Computed values

InGaS2Se (Cm) by r2SCAN+SOC → conventional cell volume 252.3 Å³, number of formula units Z 2, volume per atom 25.23 Å³
Gd2Ir2RhAl9 (Cmcm) by PBE+U → conventional cell volume (Z = 4) 950.3 Å³
YOH (R-3m) by DFT-r2SCAN → conventional cell volume (hexagonal axes, 18 atoms) 227.4 Å³
orthorhombic barium germanate by MACE-MPA-0 (machine-learned potential) → conventional cell volume (Z = 4) 355.8 Å³
Y6ScS8 (Fm-3m) by r2SCAN+rVV10 → conventional cell volume 1312 Å³, number of formula units Z 4
A15 trivanadium silicide by DFT-PBEsol → conventional cell volume 100.5 Å³, number of formula units Z 2, volume per atom 12.56 Å³
Sc4Ni3Sn (C2/m) by DFT-HSE06 → conventional cell volume (Z = 2) 277.4 Å³, volume per atom 17.33 Å³
hcp nickel (P63/mmc) by CHGNet 0.3.0 (machine-learned potential) → conventional cell volume 21.47 Å³, number of atoms in the cell 2, volume per atom 10.74 Å³
Mo3PN4 (P3m1) by r2SCAN+rVV10 → conventional cell volume 836.0 Å³, number of formula units Z 10
Mg5CdIr4Ag2 (I4/mmm) by DFT-HSE06 → conventional cell volume 385.1 Å³, number of formula units Z 2
InC (Fm-3m) by MACE-MPA-0 (machine-learned potential) → conventional cell volume (Z = 4) 115.4 Å³
FeNi2 (Pnma) by MACE-MPA-0 (machine-learned potential) → conventional cell volume (12 atoms) 135.3 Å³, volume per atom 11.27 Å³
AuCu3 (P63/mmc) by EAM (force field) → conventional cell volume 105.5 Å³, number of atoms in the cell 8
KTl4O2I (P21/m) by r2SCAN+rVV10 → conventional cell volume 423.4 Å³, number of atoms in the cell 16
SrMg2Zn6 (Immm) by MACE-MPA-0 (machine-learned potential) → conventional cell volume 378.6 Å³, number of formula units Z 2
BaScNiF7 (C2/c) by PBE+U → conventional cell volume (40 atoms) 574.4 Å³, volume per atom 14.36 Å³
ordered InAs0.25P0.75 (Amm2) by PET-OMat-S+D3(BJ) (machine-learned potential) → conventional cell volume 420.9 Å³, number of atoms in the cell 16
Ho5Ni3Be (C2/m) by DFT-r2SCAN → conventional cell volume 751.0 Å³, number of atoms in the cell 36
GaAl4As5 (Imm2) by DFT (LDA) → conventional cell volume (20 atoms) 448.3 Å³
AgAl (R-3m) by AM05 → conventional cell volume (hexagonal axes) 97.06 Å³, number of formula units Z 3
Al4GeO8 (C2/m) by MACE-MPA-0 (machine-learned potential) → conventional cell volume 265.5 Å³, number of formula units Z 2
Mg2Al3GaS4Se4 (P1) by PET-OMAD-S (machine-learned potential) → conventional cell volume 326.4 Å³, number of formula units Z 1
Hf2Nb2Si3 (C2/m) by DFT-PBEsol → conventional cell volume (Z = 2) 243.4 Å³, volume per atom 17.38 Å³
Li2HgGeSe2S2 (C2) by DFT-r2SCAN → conventional cell volume 365.9 Å³, number of atoms in the cell 16, volume per atom 22.87 Å³